Calculated properties

Sr2Au4Ge3As (P-4m2) by r2SCAN -> intraband plasma frequency 4.27 eV, Fermi velocity v<sub>F</sub> (rms) 6.19 ×10⁵ m/s, bulk resistivity × electron mean free path 18.3 ×10⁻¹⁶ Ω m², minimum unscreened plasma frequency 3.08 eV, largest principal plasma frequency 4.75 eV, product of bulk resistivity and mean free path (ρ<sub>0λ</sub>) along the optimal axis 14.9 ×10⁻¹⁶ Ω m²
Hf<sub>6</sub>AlGaN<sub>2</sub> (No. 38) by r2SCAN -> average DOS within approximately ±0.2 eV of the Fermi level 0.449 states/eV per atom
Hf<sub>2</sub>SiO (No. 194) by SG4 (remark: without LO-TO splitting) -> maximum zone-center phonon frequency (no LO-TO splitting) 467 cm-1
Ba<sub>13</sub>Au<sub>2</sub> (No. 2) by r2SCAN -> elastic constant C<sub>44</sub> 7.1 GPa, elastic constant C<sub>55</sub> 5.3 GPa, elastic constant C<sub>66</sub> 4.8 GPa, elastic constant C<sub>14</sub> 1.5 GPa, elastic constant C<sub>15</sub> -2.5 GPa, elastic constant C<sub>16</sub> 2.4 GPa